Simulation summary

Crystal  Space group  System  Method  Remark  Result
scandium silicide Sc4Si3  I-43d  -  DFT (r2SCAN)  -  calculated band gap 0.00 eV
C10H7BF2N2O2  P-1  -  r²SCAN+rVV10  -  mean electron mass 5.90 m_e
intermetallic Zr4RuRh3  I4/mmm  -  DFT (r2SCAN)  -  interband ε2 (3 eV) 14; interband ε2 (5 eV) 12
potassium palladium arsenide K3Pd3As2  R-3m  -  r²SCAN+rVV10  -  states at the Fermi level per eV per atom of its element (Pd 4d) 0.36; states at the Fermi level per eV per atom of its element (As 4s) 0.003; states at the Fermi level per eV per atom of its element (As 4p) 0.83
magnesium manganese chromium oxide MgMn3CrO8  Cm  -  r²SCAN+U  -  elastic constant (C11) 239 GPa; elastic constant (C12) 89.6 GPa; elastic constant (C13) 88.5 GPa; elastic constant (C22) 261 GPa; elastic constant (C23) 77.9 GPa; elastic constant (C33) 247 GPa
intermetallic CrFe4Pt  F-43m  -  DFT (r2SCAN)  -  colour CIELAB (L*) 79; colour CIELAB (a*) 3; colour CIELAB (b*) -2; colour CIELAB (C*) 3
ytterbium palladium fluoride YbPdF4  I4/mcm  -  DFT (r2SCAN)  -  volume 13.6 Å³/atom
zinc indium gallium oxide Zn4InGaO7  P63/mmc  (11-20) surface, terminated by Zn4InGaO7 over Zn4InGaO7  DFT (r2SCAN)  -  outer atoms move out from slab middle (Ga) -0.09 Å; outer atoms move out from slab middle (In) -0.12 Å
InAs(110)/cubic LaAlO3(110) junction  -  -  r²SCAN+rVV10  -  work of separation 0.57 J/m²; shortest distance across 2.14 Å; interface dipole 0.41 eV
(001) Hf3GeO8 surface  I-42m  terminated by 2 O over HfGe, from the bulk band edges  hybrid DFT (HSE06)  -  surface ionization energy 8.75 eV
MgCuBi  P63mc  -  DFT (r2SCAN)  -  states at the Fermi level 0.18 per eV per atom
magnesium zinc selenide Mg4ZnSe5  Cmc21  -  DFT (r2SCAN)  -  volume 25.5 Å³/atom
dysprosium rhodium silicide Dy2RhSi3  P63/mmc  -  DFT (r2SCAN)  -  shear modulus 77.7 GPa; Young's modulus 190 GPa; Poisson ratio 0.22; density 7.52 g/cm³; hydrostatic bulk modulus 109 GPa; universal anisotropy index 0.30
amorphous hafnium-silicon-nitrogen-oxygen (18.2 at.% Hf, 18.2 at.% Si, 18.2 at.% N and 45.5 at.% O)  -  antisite silicon on the oxygen site (SiO), mean over sites  hybrid DFT (HSE06)  this method missed its lab check in oxides; a learned potential made the glass; often inside a band  vertical level above valence band (charge -1 to -2) 4.32 eV; vertical level below conduction band (charge -1 to -2) 0.09 eV
amorphous La36Ge9Te55 oxide  -  -  r²SCAN+rVV10  a learned potential made the glass  electronic dielectric constant 4.01; static dielectric constant 16.6
Rh3NiAl2  P4/mmm  -  DFT (r2SCAN)  -  net moment 0.31 μB/atom
intermetallic HfTaTc2  Fm-3m  -  DFT (r2SCAN)  -  unscreened plasma energy of free electrons 6.55 eV; lowest plasmon 15.38 eV; sunlight absorbed by an opaque piece 43 %; daylight through a 10 nm film 17 %; mean interband ε2 from 800 to 2500 nm 16
ZnGa2Se4(100) covered by AlGaAs2(001) [zincblende (100)]  -  -  r²SCAN+rVV10 with HSE06 band edges  -  valence offset (film less substrate) 1.49 eV; conduction offset (film less substrate) 0.811 eV
Ag2CdSiSeS3  Cm  -  r²SCAN+SOC  The undoped crystal's own electrons and holes change the coefficient by 10 μV/K or more up to 10¹⁸ per cm³ at 900 K, and the second set's often at heavier doping and lower temperature too. Those values hang on the gap, and on giving electrons and holes the same relaxation time. r2SCAN usually makes a gap too narrow. HSE06 gives these bands a gap of 1.85 eV  undoped Seebeck coefficient (900 K) -487 μV/K
RbBr(100)/HoN(100) junction, coincidence cell 2  -  -  r²SCAN+rVV10  -  work of separation 0.320 J/m²; shortest distance across 3.29 Å; interface dipole -0.866 eV
intermetallic ScRhGaAl4  P4/mmm  -  DFT (r2SCAN)  -  electrons per atom (filled shells, Ga 4p) 2.4; band centre from the Fermi level (filled shells, Ga 4p) -3.49 eV; electrons per atom (filled shells, Al 3p) 2.0; band centre from the Fermi level (filled shells, Al 3p) -3.86 eV
SiCl2  Pnma  -  r²SCAN+rVV10  -  hole mass (along b) 0.24 m_e; hole mass (along a) 3.5 m_e; hole mass (along c) 17 m_e
La6Mg23Bi  Fm-3m  -  DFT (r2SCAN)  -  colour CIELAB (L*) 85; colour CIELAB (a*) 0.00; colour CIELAB (b*) 5; colour CIELAB (C*) 5
cobalt tantalum tungsten oxide CoTaWO6  P42nm  -  r²SCAN+U  -  energy above hull 15 meV/atom; density 8.48 g/cm³